Calculated properties

Crystal, Symmetry, Method, Remark, ΔE for O₂ release [eV per molecule]
monoclinic O₄PtRh, P2/m, r²SCAN, the crystal is unstable, 1.39